crystal; space group; case; method; remark; result
elpasolite Cs₂KCrF₆; -; -; r²SCAN+U; -; Curie Weiss temperature -0.65 K
Ba2IF3; P-3m1; -; DFT-r2SCAN; -; "energy above hull 22 meV/atom; cohesive energy 5.00 eV/atom; density 5.34 g/cm³; formation energy with spin-orbit coupling -3.666 eV/atom"
Sc3Ir2Zn; P4/mmm; -; DFT-r2SCAN; -; calculated band gap with spin-orbit coupling 0.00 eV
Ni3Zn; C2/m; -; DFT-r2SCAN; -; states at the Fermi level 0.89 per eV per atom
YNiAl₂ intermetallic; Cmcm; -; rVV10; -; formation energy -0.63 eV per atom
Cu6InO8Cl; Fm-3m; -; DFT-r2SCAN; -; "colour CIELAB (L*) 61; colour CIELAB (a*) -3; colour CIELAB (b*) 1; colour CIELAB (C*) 3"
ScAg₄Sn intermetallic; P6/mmm; -; DFT-r2SCAN; -; "interband ε2 (0.5 eV) 46; interband ε2 (0.75 eV) 44; interband ε2 (1 eV) 41; interband ε2 (1.25 eV) 46; interband ε2 (1.5 eV) 24; interband ε2 (2 eV) 15"
Pd₈Te₇Cl; P-3m1; far pair; DFT-PBEsol; -; density of states within about 0.4 eV of the Fermi level 0.526 states/eV per atom
LaPS₄; I4₁/acd; -; DFT-HSE06; -; calculated band gap 3.54 eV
ruthenium germanide Ru₃Ge₇; Im-3m; neutral v_Ru, 40-atom cell, Ge-rich; SCAN; doubtful: it includes the strain energy of another functional's geometry; formation energy 1.13 eV
potassium scandium hydride K₂ScH₅; P4/mmm; -; DFT (LDA); -; volume 17.8 Å³ per atom
molybdenum trioxide; Pna2₁; electrons as charge carriers; HSE06 + SOC; -; "Seebeck coefficient at 600 K (doping 1e+18 per cm³) -677 μV/K; Seebeck coefficient at 600 K (doping 1e+19 per cm³) -479 μV/K; Seebeck coefficient at 600 K (doping 1e+20 per cm³) -288 μV/K; Seebeck coefficient at 600 K (doping 1e+21 per cm³) -116 μV/K"
PdGa₂Al intermetallic; Cmcm; -; DFT-r2SCAN; -; volume 16.3 Å³ per atom
delta′-Ti2N; I41/amd; +2% biaxial strain in the (001) plane; DFT-r2SCAN; -; "density of states within about 0.2 eV of the Fermi level 0.467 states/eV per atom; energy relative to the unstrained cell 13.98 meV/atom; mean in-plane stress, positive in tension 8.439 GPa"
uranium copper phosphide UCuP₂; I4/mmm; +4.5% biaxial strain in the (001) plane; DFT-HSE06; -; calculated band gap 0.00 eV
Zr₄Mo₄Al₃Ga intermetallic; Amm2; +2.4% biaxial strain in the (001) plane; r²SCAN+SOC; -; volume 18.7 Å³ per atom
Gd₄Si₃S₁₂; R3c; -; DFT-r2SCAN; -; "hole mass (in the ab plane) 2.4 m_e; hole mass (along c) 2.8 m_e"
PbAl(OH)2F3; P-1; -; r²SCAN+rVV10; without LO-TO splitting; highest zone-center phonon 3497 cm⁻¹
cesium cerium scandium sulfide Cs₂CeSc₂S₆; C2/m; -; r²SCAN+rVV10; -; "mean Bader basin volume (Cs) 36.3 Å³; mean Bader basin volume (Ce) 18.2 Å³; mean Bader basin volume (Sc) 10.3 Å³; mean Bader basin volume (S) 31.8 Å³"
Ca2TaN3; Cmc21; (100) surface, ending in Ca over N, from the bulk band edges; DFT-r2SCAN; -; surface ionization energy 3.16 eV
AgTeSe3; C2/m; -; HSE06 + SOC; -; "undoped conductivity over relaxation time (300 K) 0.091 ×10¹⁸ per Ω m s; undoped conductivity over relaxation time (600 K) 1.2 ×10¹⁸ per Ω m s; undoped conductivity over relaxation time (900 K) 3.5 ×10¹⁸ per Ω m s"
cadmium mercury zinc telluride CdHg₂Zn₂Te₅; R3m; -; vdW-DF3-opt2; -; volume 32.8 Å³ per atom
gallium antimonide; -; Al diffusing interstitially, singly positive; RPA+ on HSE06's orbitals; The program warned of gap_may_close; migration barrier (in all three dimensions) 1.71 eV
Na4CsI5; Immm; -; r²SCAN+D4; -; formation energy -1.66 eV per atom